First-principles data

Formula  Space group  Method  Result
La$_5$AsS$_4$  I4/mmm  r2SCAN+rVV10  unit cell volume 522.0 Å³; number of formula units Z 2
PtCuIn  F-43m  MACE-MPA-0 (machine-learned potential)  unit cell volume (Z = 4) 218.6 Å³
Zn2Al2O5  Ima2  r2SCAN  unit cell volume 352.6 Å³; number of atoms in the cell 36
Pt$_2$HfS$_6$  C2/m  PET-MAD-S 1.6+D3(BJ) (machine-learned potential)  unit cell volume (Z = 2) 355.3 Å³; volume per atom 19.74 Å³